DFT results

formula  space group  theory  colour parameter L*  CIELAB red-green coordinate a*  CIELAB b*  colour coordinate C* (CIELAB)
GaZn₆Ca₂  No. 164  r²SCAN  87  3  4  5